Simulation summary

Formula; Space group; Theory; Average Ge-site bond length (4 nearest neighbors) [Å]
Cd2Ge2P3Sb; C2, monoclinic; r2SCAN meta-GGA; 2.419